1. Sc6MoO12 (R-3, #148): DFT-r2SCAN heat capacity per unit mass at room temperature 0.651 kJ/(kg K)